Compound  Symmetry  Case  Theory  Remark  Result
ordered Sn0.5Si0.3Ge0.2  Cm  -  optB88-vdW  doubtful: it includes the strain energy of another functional's geometry  energy of formation 0.1 eV per atom
Mg8Cu2AgIn3  Cmmm  -  r²SCAN  -  energy of formation 0.0 eV per atom
VCo  Pm-3m  -  r²SCAN  -  reflectance (450 nm) 57 %; reflectance (550 nm) 56 %; reflectance (633 nm) 56 %; reflectance (650 nm) 56 %
HfTi2S2Se4  P3m1  -  rVV10  -  lowest optical phonon at the zone centre (negative if imaginary) 21.34 cm⁻¹
NaLaSi2O6  P4/mmm  -  r²SCAN  -  mean electron mass 0.37 electron masses
Pt2In3  P-3m1  -  r²SCAN  -  rms displacement along one axis at 0 K (Pt) 0.034 Å; rms displacement along one axis at 0 K (In) 0.038 Å
MnAs4S7  C2/m  -  HSE  -  electronic permittivity 14.2; refractive index 3.77; birefringence 1.806; reflectance below the gap 0.337; electronic polarisability 48.7 Å³ per formula unit
Ni2Cu8Zn  C2/m  -  r²SCAN  -  width of hyperbolic range 0.00 eV; mean interband ε2 from 800 to 2500 nm 17
CuPtWO6  Pc  at 300 kelvin  r²SCAN  -  frequency below which heat is carried (50%) 64 cm-1; frequency below which heat is carried (90%) 161 cm-1
CdY2PbO6  R3  -  GGA-PBEsol  -  bulk modulus 132 GPa
Y6Al2CN  Fm-3m  -  r²SCAN  -  interband ε2 (3 eV) 13; interband ε2 (5 eV) 5.3
ordered AgInTe1.875S0.125  C2  -  HSEsol  -  energy of formation -0.4 eV per atom
Rb2GeOSeS  C2/m  -  HSE  -  computed band gap 3.6 eV
LaSn2  Cmmm  -  r²SCAN  -  colour CIELAB (L*) 78; colour CIELAB (a*) 2; colour CIELAB (b*) 0.00; colour CIELAB (C*) 2
BiCuPtS3  P212121  holes  r2SCAN + SOC  The undoped crystal's own electrons and holes change the coefficient by 10 μV/K or more up to 10¹⁹ per cm³ at 600 K and up to 10²⁰ at 900 K, and the second set's often at heavier doping and lower temperature too. Those values, of which some even have their sign reversed, hang on the gap, and on giving electrons and holes the same relaxation time. r2SCAN usually makes a gap too narrow  Seebeck coefficient at 300 K (doping 1e+18 per cm³) 583 μV/K; Seebeck coefficient at 300 K (doping 1e+19 per cm³) 388 μV/K; Seebeck coefficient at 300 K (doping 1e+20 per cm³) 211 μV/K; Seebeck coefficient at 300 K (doping 1e+21 per cm³) 81 μV/K
Ca8Cu8BiP7  P-6m2  -  r²SCAN  -  shear modulus 51 GPa; Young's modulus 125 GPa